Simulation summary

CsLiTeCl6 (P312) | PET-MAD-S 1.6 (machine-learned potential) | unit cell volume (9 atoms) 299.9 Å³